Calculated properties

| formula | symmetry | method | result |
|---|---|---|---|
| FePtPdNi | P2/m | EAM (force field) | conventional cell volume 51.37 Å³; number of formula units Z 1 |
| Mn6ZrGe6 | No. 191 | r2SCAN meta-GGA | conventional cell volume 184.2 Å³; number of formula units Z 1 |
| Ni2La3 | No. 139 | SevenNet-l3i5 (machine-learned potential) | conventional cell volume 253.8 Å³; number of atoms in the cell 10 |
| ordered ZnSn0.5Si0.5P2 | No. 82 | GGA-PBEsol | conventional cell volume (16 atoms) 326.9 Å³ |